Simulation summary

| Crystal | Space group | Theory | Elastic constant (C11) [GPa] | Elastic constant (C12) [GPa] | Elastic constant (C13) [GPa] | Elastic constant (C33) [GPa] | Elastic constant (C44) [GPa] | Elastic constant (C66) [GPa] |
|---|---|---|---|---|---|---|---|---|
| Cu2InAlS4 | I-4 | r²SCAN | 105 | 65.6 | 68.5 | 108 | 44.1 | 42.9 |
| YbAl2Cl8 | I41/acd | r2SCAN+rVV10 | 20.9 | 16.3 | 11.9 | 22.0 | 3.1 | 1.3 |